Simulation summary

La$_6$B$_2$C$_3$Br$_3$ (#10)
functional: r²SCAN
total magnetic moment: 0.00 μB per formula unit

Pt$_3$CoO$_6$ (#65)
functional: r²SCAN+U
magnetic moment: 0.00 μB per formula unit

ZrSbSe (#71)
functional: HSE06+D3
total magnetic moment per formula unit: 0.00 μB

ZrNiI$_6$ (#146)
functional: r²SCAN+rVV10
remark: the magnetic order is undecided
net moment: 2.0 μB/formula unit

VSe4 (C2/c)
functional: r²SCAN+rVV10
magnetic moment per formula unit: 0.00 μB

Pb$_3$NaS$_4$ (#221)
functional: r²SCAN
net magnetic moment: 0.00 μB per formula unit

V$_6$Na$_2$O$_{15}$ (#8)
functional: PBE+U
remark: another spin order may be lower
magnetic moment: 2.00 μB/formula unit

Ni$_9$PtFe$_2$ (#164)
functional: LAK
remark: another spin order may be lower
total magnetic moment: 13.58 μB per formula unit

NiPt$_2$Fe (#123)
functional: DFT-LDA
net moment: 4.55 μB/formula unit

AlGa$_2$AsSe$_3$ (#1)
functional: r²SCAN
total magnetic moment: 0.00 μB/formula unit

Nb$_2$HfBa$_2$Cs$_2$O$_{10}$ (#42)
functional: r²SCAN
net magnetic moment per f.u.: 0.00 μ_B

ZrMnGe2 (Pbam)
functional: r²SCAN
net magnetic moment: 0.00 μB/formula unit

B19 AuTi martensite
functional: LDA+SOC
total spin moment: 0.42 μB/formula unit

YSiHBrF$_3$ (#10)
functional: r²SCAN
magnetic moment per formula unit: 0.00 μB

Hf8BC7 (Fm-3m)
functional: r²SCAN
magnetic moment: 0.00 μB per formula unit

Tl$_2$Se (#194)
functional: r²SCAN+rVV10
total spin moment per formula unit: 0.00 μB

Zn$_3$CuRb$_2$Sb$_4$ (#132)
functional: r²SCAN+rVV10
magnetic moment per formula unit: 0.00 μB

PrAs (Fm-3m)
functional: WC
remark: other calculations of this phase find no net moment
magnetic moment per formula unit: 1.96 μB

Be$_2$NiCo (#225)
functional: GGA-PBE
total magnetic moment per formula unit: 0.00 μB

Ba5V2Cr3O14 (P3m1)
functional: PBE+U
remark: another spin order may be lower
total magnetic moment: 6.0 μB/formula unit

C4H24Cl2N8NiO8S4 (P-1)
functional: PBEsol+SOC
remark: another spin order may be lower
total spin moment: 2.00 μB/formula unit

BeBON (#160)
functional: r²SCAN
magnetic moment per formula unit: 0.00 μB

Nb9Bi (P4/nmm)
functional: r²SCAN
magnetic moment: 0.00 μB per formula unit

Sr2PtInO6 (P21/c)
functional: r²SCAN
magnetic moment: 0.99 μB per formula unit

Gd4Fe3ReSi4 (I-42m)
functional: GGA-PBEsol
remark: another spin order may be lower
total spin moment: 29.78 μB per formula unit

AgNiCoTi (#99)
functional: DFT-LDA
total magnetic moment: 0.00 μB/formula unit

AlKF$_4$ (#62)
functional: r²SCAN
net magnetic moment: 0.00 μB/formula unit

K$_2$Mn$_3$V$_2$O$_{11}$C (#176)
functional: r²SCAN+U
remark: the magnetic order is undecided
total spin moment per formula unit: 0.00 μB

Th$_2$KAsSe$_3$ (#9)
functional: r²SCAN
net magnetic moment: 0.00 μB/formula unit

GaPtTiLi (#216)
functional: r²SCAN
net magnetic moment: 0.00 μB per formula unit

FeNi9Zn2 (P4/mmm)
functional: MGGAC
net moment per formula unit: 7.96 μB

ilmenite-type MgGeO$_3$ (#148)
functional: HSE
total spin moment: 0.00 μB/formula unit